First-principles data

HSE gives Mg2HgZnSe3S (space group Cm) a conventional cell volume of 404.3 Å³ and a number of formula units Z of 2.
GGA-PBEsol predicts that HfGeSi4N8 (space group Pm) has a cell volume V of 164.3 Å³, a number of atoms in the cell of 14 and a volume per atom of 11.73 Å³.
optB88-vdW gives Al3Ga2PAs4 (space group Imm2) a unit-cell volume of 458.8 Å³ and a number of formula units Z of 2.
revPBE gives 3C-metallic silver a volume of the conventional unit cell (4 atoms) of 73.83 Å³ and a volume per atom of 18.46 Å³.
PET-MAD-S 1.6 (machine-learned potential) gives rock-salt InAs (space group Fm-3m) a cell volume V of 183.8 Å³, a number of atoms in the cell of 8 and a volume per atom of 22.98 Å³.
r²SCAN predicts that L12 LuAl3 has a cell volume V of 72.20 Å³, a number of atoms in the cell of 4 and a volume per atom of 18.05 Å³.
r²SCAN gives BaAu2Al3 (space group C2/m) a cell volume V (Z = 6) of 808.2 Å³.
r²SCAN predicts that LaTeF (space group P63/mmc) has a volume of the unit cell of 145.7 Å³ and a number of atoms in the cell of 6.
PBE+D3 gives Bi2Se (space group P-3m1) a unit cell volume of 376.5 Å³, a number of atoms in the cell of 12 and a volume per atom of 31.37 Å³.
r²SCAN gives Ba2LaGaS5 (space group Pnma) a unit-cell volume of 944.3 Å³ and a number of formula units Z of 4.
PET-OMAD-S (machine-learned potential) gives W2Mo3 (space group C2/m) a volume of the unit cell of 154.9 Å³ and a number of formula units Z of 2.
HSE03+SOC gives Ti6ZrMoC4 (space group R3m) a volume of the conventional unit cell (hexagonal axes) of 481.6 Å³ and a number of formula units Z of 3.
DFT-LDA gives CdScSe2 (space group P4/mmm) a volume of the unit cell of 84.01 Å³, a number of atoms in the cell of 4 and a volume per atom of 21.00 Å³.
r²SCAN predicts that ScInO3 (space group R-3) has a volume of the conventional unit cell (hexagonal axes, 30 atoms) of 366.3 Å³.
r²SCAN predicts that Ba2Mn3CoAs4 (space group C2/c) has a unit cell volume of 911.2 Å³ and a number of formula units Z of 4.
GGA-PBEsol predicts that CoNiAgAl3 (space group I4/mmm) has a unit cell volume (Z = 4) of 311.2 Å³ and a volume per atom of 12.97 Å³.